Within r²SCAN+rVV10, potassium metaantimonate in Pm-3m, no. 221 is found to have a unit cell volume of 61.95 Å³ and a number of formula units Z of 1.
Within r²SCAN+rVV10, Au5BO4 in P2/c, no. 13 is found to have a cell volume of 560.8 Å³, a number of atoms in the cell of 40 and a volume per atom of 14.02 Å³.
GeSi in R3m, no. 160 was studied in GFN1-xTB (tight binding), where its volume of the unit cell (hexagonal axes) equals 554.5 Å³, its number of formula units Z equals 12 and its volume per atom equals 23.10 Å³.
InN6Sc2Y3 in P3m1, no. 156 was studied in PBEsol, where its unit cell volume equals 155.3 Å³ and its number of formula units Z equals 1.
Within SevenNet-l3i5 (machine-learned potential), Sc3RhRu2Ge3 in Amm2 is found to have a unit cell volume of 300.7 Å³, a number of atoms in the cell of 18 and a volume per atom of 16.70 Å³.
Cs2F6MoNa in Fm-3m, no. 225 was studied in HSE06, where its volume of the unit cell (40 atoms) equals 709.0 Å³ and its volume per atom equals 17.73 Å³.
Ag2CdGeS4 in Pmn21 was studied in r2SCAN, where its volume of the unit cell (Z = 2) equals 367.8 Å³.
MgCu2-type V2Zr was studied in SevenNet-0 (machine-learned potential), where its unit cell volume equals 398.7 Å³ and its number of formula units Z equals 8.
rock-salt yttrium monoarsenide was studied in r2SCAN, where its cell volume equals 197.6 Å³ and its number of formula units Z equals 4.
CaIr2Ga2 in I4/mmm was studied in r2SCAN, where its volume of the conventional unit cell equals 184.3 Å³, its number of formula units Z equals 2 and its volume per atom equals 18.43 Å³.
vanadia in Cc, no. 9 was studied in PBEsol, where its volume of the unit cell (28 atoms) equals 496.5 Å³.
CsSbTe2 in R-3m, no. 166 was studied in r2SCAN, where its unit-cell volume (hexagonal axes, Z = 3) equals 478.8 Å³.
Within PBE0-1/3, Cs2F6LiRh in P-3m1, no. 164 is found to have a cell volume V of 176.0 Å³ and a number of formula units Z of 1.
Within PET-MAD-S 1.6 (machine-learned potential), Re in Fm-3m is found to have a unit cell volume (4 atoms) of 58.95 Å³.
rutile chromium(IV) oxide was studied in r²SCAN+U, where its volume of the unit cell equals 56.88 Å³, its number of formula units Z equals 2 and its volume per atom equals 9.480 Å³.
Within r²SCAN+U, Co4Cu13Mg6O26Sb3 in R3, no. 146 is found to have a unit cell volume (hexagonal axes) of 1767 Å³, a number of atoms in the cell of 156 and a volume per atom of 11.33 Å³.
Within HSE06+D3, Ca4Cd5O8(OH)F in P-3m1 is found to have a unit cell volume of 500.8 Å³, a number of formula units Z of 2 and a volume per atom of 12.52 Å³.
Within r2SCAN, AlGaI6O18 in P3, no. 143 is found to have a cell volume V of 376.8 Å³ and a number of formula units Z of 1.
Ge2Hf2Mo in P4/mbm, no. 127 was studied in PET-OMat-S (machine-learned potential), where its unit-cell volume (10 atoms) equals 175.7 Å³.
Ba3SrNb2O9 in P-3m1 was studied in MACE-MPA-0 (machine-learned potential), where its cell volume V (Z = 1) equals 246.4 Å³.
TaV2P in Cmcm was studied in r2SCAN, where its cell volume V equals 221.9 Å³, its number of atoms in the cell equals 16 and its volume per atom equals 13.87 Å³.
SiTaZr in P4/nmm, no. 129 was studied in PET-OMAD-S (machine-learned potential), where its volume of the conventional unit cell equals 106.9 Å³ and its number of atoms in the cell equals 6.
Within PBEsol, MnFeF4 in Cmmm is found to have a unit-cell volume (12 atoms) of 148.4 Å³.
Within r2SCAN, Ca2B6O11 in P21/c is found to have a unit-cell volume of 738.7 Å³, a number of atoms in the cell of 76 and a volume per atom of 9.720 Å³.